Q: What does HSE06 give for NbMnPd6 [P4/mmm]?
A: The unit-cell volume (8 atoms) is 120.9 Å³.

Task: estimate the PET-MAD-S 1.6 (machine-learned potential) result for YSc<sub>2</sub>InN<sub>4</sub> [P2/m].
Answer: unit-cell volume (Z = 1) 100.1 Å³

Q: What does GFN1-xTB (tight binding) give for Ga<sub>2</sub>BAl<sub>3</sub>As<sub>6</sub> [P31m]?
A: The unit-cell volume (Z = 1) is 247.9 Å³.

Q: What does r2SCAN give for V<sub>5</sub>Ni<sub>2</sub>Ru [P4/mmm]?
A: The unit-cell volume (8 atoms) is 102.1 Å³.

Q: What does r2SCAN give for Mn<sub>6</sub>Fe<sub>7</sub> [R-3m]?
A: The unit-cell volume (hexagonal axes) is 501.9 Å³ and the number of formula units Z is 3.

Task: estimate the r2SCAN result for Cu<sub>3</sub>AsS<sub>4</sub> [P-43m].
Answer: unit-cell volume 146.2 Å³ and number of atoms in the cell 8

Q: What does PBE give for K<sub>2</sub>AgTiF<sub>6</sub> [Fm-3m] (remark: doubtful: the cells may be in different spin or electronic states, so their differences needn't come from the stated change)?
A: The unit-cell volume is 690.9 Å³ and the number of formula units Z is 4.

Task: estimate the HISS+SOC result for Ta<sub>3</sub>In [P4/mmm].
Answer: unit-cell volume (4 atoms) 74.19 Å³ and volume per atom 18.55 Å³

Task: estimate the r²SCAN+rVV10 result for K<sub>2</sub>NiP [P-6m2].
Answer: unit-cell volume 110.8 Å³ and number of formula units Z 1

Q: What does HSE06 give for BaHfN<sub>2</sub> [P4/nmm]?
A: The unit-cell volume is 143.0 Å³, the number of atoms in the cell is 8 and the volume per atom is 17.87 Å³.

Q: What does PBEsol give for CoSi [F-43m]?
A: The unit-cell volume is 127.0 Å³ and the number of atoms in the cell is 8.

Q: What does PBE give for PbS [P63mc]?
A: The unit-cell volume (Z = 2) is 131.5 Å³.

Task: estimate the PBEsol result for CrN<sub>2</sub> [P6<sub>3</sub>/mmc].
Answer: unit-cell volume (6 atoms) 45.97 Å³

Task: estimate the EAM (force field) result for D022 TaAl<sub>3</sub>.
Answer: unit-cell volume 134.7 Å³ and number of atoms in the cell 8

Q: What does r2SCAN give for Rh5Cd2SiB2 [Pmmm]?
A: The unit-cell volume is 132.7 Å³, the number of formula units Z is 1 and the volume per atom is 13.27 Å³.

Q: What does r2SCAN give for Sc<sub>2</sub>Zn<sub>3</sub>Si [Pmc2<sub>1</sub>]?
A: The unit-cell volume is 202.1 Å³ and the number of formula units Z is 2.

Task: estimate the vdW-DF3-opt1 result for Ca2Mg2AsS2Cl [Imm2].
Answer: unit-cell volume 341.4 Å³ and number of formula units Z 2

Q: What does r2SCAN give for HgPtAsO6 [P-31c]?
A: The unit-cell volume (18 atoms) is 217.1 Å³.

Q: What does HSEsol give for ScPd<sub>2</sub>Zn<sub>3</sub> [P6/mmm]?
A: The unit-cell volume (Z = 1) is 94.70 Å³ and the volume per atom is 15.78 Å³.

Task: estimate the PBE result for CuPt-ordered InGaP2 [R3m].
Answer: unit-cell volume (hexagonal axes) 288.8 Å³ and number of formula units Z 3

Task: estimate the r2SCAN result for Y2Ru [I4/mcm].
Answer: unit-cell volume (12 atoms) 293.4 Å³ and volume per atom 24.45 Å³

Q: What does r²SCAN+rVV10 give for CsTaW<sub>3</sub>Se<sub>2</sub>S<sub>6</sub> [P6<sub>3</sub>/mmc]?
A: The unit-cell volume (Z = 2) is 652.1 Å³ and the volume per atom is 25.08 Å³.

Task: estimate the MACE-MPA-0 (machine-learned potential) result for HfSi<sub>2</sub>C<sub>3</sub> [P3m1].
Answer: unit-cell volume (12 atoms) 149.2 Å³ and volume per atom 12.43 Å³

Task: estimate the PBEsol result for LiScSiAs [P4/nmm].
Answer: unit-cell volume 131.8 Å³ and number of atoms in the cell 8